* half-Heusler MgPtSb (F-43m): the RPA on a second structure type (on r2SCAN's orbitals) RPA total energy of the PbFCl-type polymorph relative to this structure 194 meV atom⁻¹